CuAu-ordered GaAlAs2 [P-4m2] by HSE06 → calculated least direct gap 1.91 eV, calculated band gap with spin-orbit coupling 1.73 eV
chalcopyrite LiInTe$_2$, on the r2SCAN+rVV10 structure by HSE06 with spin-orbit coupling → calculated least direct gap 2.02 eV; vs measured: band gap 1.5 eV (tetragonal, direct)